R-3m Bi(0001) on P-4m2 Ga2AsP(100) [zincblende (110)] was studied in r²SCAN+rVV10 (remark: this method failed a lab check: work of separation), where its work of separation W_sep equals 0.44 J/m^2.